| compound | symmetry | functional | result | observed |
|---|---|---|---|---|
| TiHfCSe | P6_3mc, No. 186 | r2SCAN | hull distance 12 meV per atom; atomisation energy per atom 6.55 eV/atom; electronic DOS g(EF) 0.24 per eV per atom; bare linear specific-heat coefficient γb 2.24 mJ/(mol K²); ρ 8.97 g/cm3; ΔEf with SOC -1.250 eV/atom | - |
| AgO | P4_2/mmc, No. 131 | r2SCAN | hull distance 0.0 meV per atom; atomisation energy per atom 3.01 eV/atom; electronic DOS g(EF) 0.42 per eV per atom; bare linear specific-heat coefficient γb 2.00 mJ/(mol K²); ρ 7.08 g/cm3 | AgO (P21/c): density = 7.4 g/cm³ (pycnometer) |
| RuTh2Cl2 | R-3m, No. 166 | r2SCAN+rVV10 | hull distance 0.0 meV per atom; atomisation energy per atom 5.94 eV/atom; electronic DOS g(EF) 0.21 per eV per atom; bare linear specific-heat coefficient γb 2.40 mJ/(mol K²); ρ 7.65 g/cm3; ΔEf with SOC -1.534 eV/atom | - |
| Sc8CS3 | R-3m, No. 166 | r2SCAN | hull distance 49 meV per atom; atomisation energy per atom 5.26 eV/atom; electronic DOS g(EF) 0.51 per eV per atom; bare linear specific-heat coefficient γb 14.4 mJ/(mol K²); ρ 3.24 g/cm3 | - |
| V2NiS5 | Cmcm, No. 63 | r2SCAN+rVV10 | hull distance 103 meV per atom; atomisation energy per atom 4.62 eV/atom; electronic DOS g(EF) 0.15 per eV per atom; bare linear specific-heat coefficient γb 2.80 mJ/(mol K²); ρ 3.80 g/cm3 | - |
| Mn7C3 | Pnma, No. 62 | r2SCAN | hull distance 86 meV per atom; atomisation energy per atom 4.54 eV/atom; electronic DOS g(EF) 0.51 per eV per atom; bare linear specific-heat coefficient γb 12.1 mJ/(mol K²); ρ 6.83 g/cm3 | density = 7.35 g/cm³ (X-ray density) |
| K2PaIr3O12 | C2 | r2SCAN | hull distance 71 meV per atom; atomisation energy per atom 5.07 eV/atom; electronic DOS g(EF) 0.19 per eV per atom; bare linear specific-heat coefficient γb 7.9 mJ/(mol K²); ρ 6.37 g/cm3; ΔEf with SOC -1.567 eV/atom | - |
| MnZn2AgS4 | I-42m, No. 121 | r2SCAN | hull distance 65 meV per atom; atomisation energy per atom 3.35 eV/atom; electronic DOS g(EF) 0.36 per eV per atom; bare linear specific-heat coefficient γb 6.80 mJ/(mol K²); ρ 4.26 g/cm3 | - |
| ordered Mg0.5Zn0.5Hf2 | P4/mmm, No. 123 | r2SCAN | hull distance 21 meV per atom; atomisation energy per atom 4.85 eV/atom; electronic DOS g(EF) 0.72 per eV per atom; bare linear specific-heat coefficient γb 5.13 mJ/(mol K²); ρ 10.6 g/cm3; ΔEf with SOC -0.082 eV/atom | - |
| Au12CrMg3 | P4/mmm, No. 123 | r2SCAN | hull distance 27 meV per atom; atomisation energy per atom 3.41 eV/atom; electronic DOS g(EF) 0.31 per eV per atom; bare linear specific-heat coefficient γb 11.8 mJ/(mol K²); ρ 14.98 g/cm3; ΔEf with SOC -0.314 eV/atom | - |
| ZnIr2Ba2 | Immm, No. 71 | r2SCAN | hull distance 83 meV per atom; atomisation energy per atom 4.22 eV/atom; electronic DOS g(EF) 0.41 per eV per atom; bare linear specific-heat coefficient γb 4.85 mJ/(mol K²); ρ 9.62 g/cm3; ΔEf with SOC -0.258 eV/atom | - |
| Re2MnAc3N8 | P-3m1, No. 164 | r2SCAN | hull distance 1 meV per atom; atomisation energy per atom 5.78 eV/atom; electronic DOS g(EF) 0.17 per eV per atom; bare linear specific-heat coefficient γb 5.6 mJ/(mol K²); ρ 9.40 g/cm3; ΔEf with SOC -0.967 eV/atom | - |
| MnTeSe | F-43m | r2SCAN | hull distance 83 meV per atom; atomisation energy per atom 3.22 eV/atom; electronic DOS g(EF) 0.15 per eV per atom; bare linear specific-heat coefficient γb 1.08 mJ/(mol K²); ρ 5.85 g/cm3; ΔEf with SOC -0.545 eV/atom | - |
| Sc4SnGeN | Cmcm | r2SCAN | hull distance 51 meV per atom; atomisation energy per atom 5.17 eV/atom; electronic DOS g(EF) 0.71 per eV per atom; bare linear specific-heat coefficient γb 11.62 mJ/(mol K²); ρ 4.72 g/cm3; ΔEf with SOC -1.169 eV/atom | - |
| Ti3Sb | Pm-3m, No. 221 | r2SCAN | hull distance 43 meV per atom; atomisation energy per atom 4.55 eV/atom; electronic DOS g(EF) 1.06 per eV per atom; bare linear specific-heat coefficient γb 9.96 mJ/(mol K²); ρ 6.15 g/cm3; ΔEf with SOC -0.399 eV/atom | - |
| Pt2Ni | Pnma, No. 62 | r2SCAN | hull distance 24 meV per atom; atomisation energy per atom 5.44 eV/atom; electronic DOS g(EF) 0.65 per eV per atom; bare linear specific-heat coefficient γb 4.56 mJ/(mol K²); ρ 17.55 g/cm3; ΔEf with SOC -0.088 eV/atom | - |
| Tl2Au2Cs2O | C2/m, No. 12 | r2SCAN | hull distance 73 meV per atom; atomisation energy per atom 2.72 eV/atom; electronic DOS g(EF) 0.41 per eV per atom; bare linear specific-heat coefficient γb 6.72 mJ/(mol K²); ρ 8.55 g/cm3; ΔEf with SOC -0.524 eV/atom | - |
| Pd2LaGeSi | I4mm, No. 107 | r2SCAN | hull distance 0.0 meV per atom; atomisation energy per atom 5.06 eV/atom; electronic DOS g(EF) 0.50 per eV per atom; bare linear specific-heat coefficient γb 5.90 mJ/(mol K²); ρ 7.97 g/cm3 | - |
| A15 GaNb3 | - | r2SCAN | hull distance 45 meV per atom; atomisation energy per atom 5.77 eV/atom; electronic DOS g(EF) 1.55 per eV per atom; bare linear specific-heat coefficient γb 14.56 mJ/(mol K²); ρ 8.41 g/cm3 | Sommerfeld coefficient = 46 mJ/(mol K²) (A15) |
| AlMnHf2 | P4/mmm, No. 123 | r2SCAN | hull distance 90 meV per atom; atomisation energy per atom 5.13 eV/atom; electronic DOS g(EF) 0.22 per eV per atom; bare linear specific-heat coefficient γb 2.08 mJ/(mol K²); ρ 10.69 g/cm3; ΔEf with SOC -0.248 eV/atom | - |
| Pt8Ni2Nb | C2/m, No. 12 | r2SCAN | hull distance 47 meV per atom; atomisation energy per atom 5.87 eV/atom; electronic DOS g(EF) 0.95 per eV per atom; bare linear specific-heat coefficient γb 24.8 mJ/(mol K²); ρ 18.11 g/cm3; ΔEf with SOC -0.295 eV/atom | - |
| MnAgSe2 | P3m1, No. 156 | r2SCAN | hull distance 36 meV per atom; atomisation energy per atom 3.29 eV/atom; electronic DOS g(EF) 0.40 per eV per atom; bare linear specific-heat coefficient γb 3.72 mJ/(mol K²); ρ 6.12 g/cm3 | - |
| AgCo2Sc4 | R-3m, No. 166 | r2SCAN | hull distance 148 meV per atom; atomisation energy per atom 4.19 eV/atom; electronic DOS g(EF) 0.60 per eV per atom; bare linear specific-heat coefficient γb 9.94 mJ/(mol K²); ρ 5.23 g/cm3 | - |
| MnSn3Se4 | Cmmm | r2SCAN+rVV10 | hull distance 79 meV per atom; atomisation energy per atom 3.60 eV/atom; electronic DOS g(EF) 0.004 per eV per atom; bare linear specific-heat coefficient γb 0.08 mJ/(mol K²); ρ 6.02 g/cm3; ΔEf with SOC -0.504 eV/atom | - |
| Au2VBr6 | C2/c | r2SCAN+U+rVV10 | hull distance 93 meV per atom; electronic DOS g(EF) 0.30 per eV per atom; bare linear specific-heat coefficient γb 6.48 mJ/(mol K²); ρ 6.03 g/cm3; ΔEf with SOC -0.435 eV/atom | - |
| PdV3C | C2/m, No. 12 | r2SCAN | hull distance 108 meV per atom; atomisation energy per atom 5.49 eV/atom; electronic DOS g(EF) 0.76 per eV per atom; bare linear specific-heat coefficient γb 8.90 mJ/(mol K²); ρ 7.31 g/cm3 | - |
| AcB12H12 | P31c, No. 159 | r2SCAN | hull distance 0.0 meV per atom; atomisation energy per atom 4.53 eV/atom; electronic DOS g(EF) 0.18 per eV per atom; bare linear specific-heat coefficient γb 10.5 mJ/(mol K²); ρ 2.45 g/cm3; ΔEf with SOC -0.295 eV/atom | - |
| MgAg3Cl8 | C2/m, No. 12 | r2SCAN+rVV10 | hull distance 21 meV per atom; atomisation energy per atom 2.79 eV/atom; electronic DOS g(EF) 0.38 per eV per atom; bare linear specific-heat coefficient γb 10.8 mJ/(mol K²); ρ 3.75 g/cm3 | - |
| NbNi2Cu | Pmmn | r2SCAN | hull distance 25 meV per atom; atomisation energy per atom 5.08 eV/atom; electronic DOS g(EF) 0.59 per eV per atom; bare linear specific-heat coefficient γb 5.52 mJ/(mol K²); ρ 9.18 g/cm3 | - |
| ScHf2Co4Ge4 | Immm | r2SCAN | hull distance 0.0 meV per atom; atomisation energy per atom 5.22 eV/atom; electronic DOS g(EF) 0.58 per eV per atom; bare linear specific-heat coefficient γb 15.0 mJ/(mol K²); ρ 9.49 g/cm3; ΔEf with SOC -0.566 eV/atom | - |
| HfScN2 | P6_3/mmc, No. 194 | r2SCAN | hull distance 81 meV per atom; atomisation energy per atom 7.02 eV/atom; electronic DOS g(EF) 0.26 per eV per atom; bare linear specific-heat coefficient γb 2.48 mJ/(mol K²); ρ 9.03 g/cm3; ΔEf with SOC -2.027 eV/atom | - |
| Ru3Cr | P6_3/mmc, No. 194 | r2SCAN | hull distance 41 meV per atom; atomisation energy per atom 5.55 eV/atom; electronic DOS g(EF) 0.76 per eV per atom; bare linear specific-heat coefficient γb 7.20 mJ/(mol K²); ρ 11 g/cm3 | - |